First-principles data

formula, space group, case, theory, remark, result, lab value
PuZn₂Br₈, No. 12, -, r2SCAN+rVV10, -, formation energy -1.19 eV/atom, -
Rb₂Se₂, No. 189, "Cl_{Se} defect, Wyckoff site 4h, x = 1/3, y = 2/3, z = 0.2, optimal growth conditions for forming this defect", r2SCAN+rVV10 with HSE06 band edges, -, formation energy with Fermi level in mid gap 0.59 eV, -
Sr2NiRhO6, I4/m, -, r2SCAN+U, -, mean Bader basin volume (Sr) 15.5 Å³; mean Bader basin volume (Ni) 8.1 Å³; mean Bader basin volume (Rh) 9.4 Å³; mean Bader basin volume (O) 11.9 Å³, -
PdHf₂C, No. 63, -, DFT-HSE06, -, calculated band gap 0.00 eV, -
Mn₄KAs₃, No. 123, -, DFT-r2SCAN, -, volume 22.4 Å³/atom, -
TaTiTe₄, No. 12, -, r2SCAN+rVV10, -, layer spacing in the crystal 6.78 Å; shortest contact between layers 3.91 Å, -
PrRb₂Cl₅, No. 62, -, r2SCAN and r2SCAN+rVV10, -, static dielectric constant 6.2, -
AuRbSe, No. 63, "V_{Se} defect, growth conditions giving the lowest defect formation energy", r2SCAN+rVV10 with HSE06 band edges, -, formation energy with Fermi level in mid gap 1.60 eV, -
Ga₅Rh₆Zr, No. 65, -, DFT-r2SCAN, -, elastic constant (C11) 294 GPa; elastic constant (C12) 145 GPa; elastic constant (C13) 180 GPa; elastic constant (C22) 300 GPa; elastic constant (C23) 175 GPa; elastic constant (C33) 249 GPa, -
CaY2P, R-3m, -, r2SCAN+rVV10, -, wavelength (dip in reflectance) 440 nm; reflectance (dip in reflectance) 24 %, -
manganese gallium oxide (MnGa₂O₄), No. 82, -, HISS, -, calculated widest gap near the Fermi level 3.706 eV; calculated gap between filled and empty levels 3.706 eV; largest spin moment on one atom 4.332 μB, "MnGa2O4 (cubic, Fd-3m): ordered moment 3.6 μB (for Mn, 4.2 K)"
Pt₂Co, No. 139, "(101) facet, top layer Co, then Pt", DFT-r2SCAN, -, work function 4.69 eV, -
Mn3Pt5, P4/mmm, -, DFT-r2SCAN, not the ground state, transverse speed of sound in a polycrystal 2.147 km/s; elastic Debye temperature 290.6 K, -
Sn₂IrLi, No. 63, -, PET-OMat-S (machine-learned potential), doubtful: it relaxed to a cell whose proportions differ from the given one's by over 8%, formation energy -0.33 eV/atom, -
InK₂As₂, No. 12, -, r2SCAN+rVV10, -, mean Bader basin volume (K) 22.7 Å³; mean Bader basin volume (In) 24.9 Å³; mean Bader basin volume (As) 38.4 Å³, -
SnNi₂O₅, No. 10, -, r2SCAN+U+rVV10, -, formation energy -1.31 eV/atom, -